DFT results

With a learned potential, we obtain for a-SiO2-Al2O3 (29.9 mol% Al2O3, balance SiO2) a density of 2.442 g/cm³, a number density of 72.881 atoms/nm³ and a mean coordination of the cations of 4.109.

With DFT-r2SCAN, we obtain for TlPu2O6 in P-31m a hole mass (in the ab plane) of 5.1 m_e and a hole mass (along c) of 5.5 m_e.

Calculations on monoclinic RbSrCdCl5 in C2/c with r2SCAN+rVV10 yield an electron density of states mass of 0.54 m_e, an effective density of conduction states at 300 K of 9.8e+18 per cm³, a distance to the next conduction band of 0.88 eV, a hole mass of 7.5 m_e, a hole density of states mass of 6.0 m_e and an effective density of valence states at 300 K of 3.6e+20 per cm³.

With DFT-r2SCAN, we obtain for trigonal KTlPtF6 in P-31c a volume of 18.3 Å³/atom.

With DFT-r2SCAN, we obtain for orthorhombic Ho2CuB8O16 in Pbam a net moment without 4f moments of 1 μB per formula unit and a magnetisation without 4f moments of 0.044 T.

With DFT-r2SCAN, we obtain for tetragonal ScMg4Pt5 in P4/mmm a resistivity times mean free path along worst axis of 19.3 ×10⁻¹⁶ Ω m².

With DFT-r2SCAN, we obtain for tetragonal YTa2Fe2 in I4/mmm a reflectance (450 nm) of 52 %, a reflectance (550 nm) of 53 %, a reflectance (633 nm) of 52 % and a reflectance (650 nm) of 52 %.

Calculations on monoclinic RbPbVO5 in C2/c with r2SCAN shifted to the HSE06 gap yield a calculated onset above band gap of 0.25 eV, an onset of direct absorption at 10 per μm of 3.62 eV, a direct absorption at 589 nm of 0.00 per μm and an efficiency of an ideal solar cell 0.5 μm thick by direct absorption of 8.1 %.